| Crystal | Symmetry | Method | Result |
|---|---|---|---|
| trigonal ordered Zr0.75Ti0.25As0.5P0.5 | P3m1, no. 156 | r2SCAN | states at the Fermi level 0.31 per eV per atom |
| tetragonal Sc4ZrPd | P4/mmm, no. 123 | r2SCAN | hydrostatic bulk modulus 71.8 GPa |
| NiRh2Zn8 | Immm | r2SCAN | field gradient Vzz (Ni) 0.37 ×10²¹ V/m²; field gradient's asymmetry (Ni) 0.85; quadrupole coupling size (Ni) 1.44 MHz; highest NQR line (Ni) 0.803 MHz; field gradient Vzz (Rh) 5.03 ×10²¹ V/m²; field gradient's asymmetry (Rh) 0.63 |
| orthorhombic KY2CuS4 | Cmcm, no. 63 | r2SCAN + SOC | valence spin splitting 0.00 meV; valence spin splitting coefficient α 0.00 eV Å; conduction spin splitting 0.00 meV; conduction spin splitting coefficient α 0.00 eV Å |
| orthorhombic DyAlO3 | Pnma, no. 62 | PBEsol, with HSE06's band energies | acoustic phonons' share of the electrons' resistance, to the nearest 5% 5 %; momentum relaxation time of electrons 6 fs; electron mobility from full matrix elements, along the best axis 11 cm²/(V s); size of the Seebeck coefficient with 10¹⁸ electrons per cm³, by that model 560 μV/K; electrons' density-of-states mass on HSE06's bands 2.87 mₑ; acoustic phonons' share of the holes' resistance, to the nearest 5% 10 % |
| orthorhombic MgCd2Se3 | Imm2, no. 44 | r2SCAN+rVV10 shifted to the HSE06 gap | refractive index at long wavelengths 2.33; electronic permittivity 5.43; refractive index at 589 nm 2.56; birefringence at long wavelengths 0.003; birefringence at 589 nm 0.035; onset of direct absorption at 1 per μm 2.22 eV |
| trigonal CeAm2O6 | P-3m1, no. 164 | r2SCAN | absorption of a small sphere in water (400 to 700 nm) 6.9 μm²/μm³; absorption of a small sphere in water (700 to 1350 nm) 12 μm²/μm³ |
| trigonal Sc3Zr4Tc16Zn | P3m1, no. 156 | r2SCAN with the coupling to phonons | Sommerfeld coefficient γ in r2SCAN, with any correction for spin-orbit coupling 97.98 mJ/(mol K²) |